{"compound": "AgAuBInS4", "space_group": "I-4", "method": "GAM", "remark": "doubtful: the cell and its end members may not have kept one structure", "ΔH_mix relative to Ag2InBS4 (I-4) and Au2InBS4 (I-4) [meV/atom]": -2.766}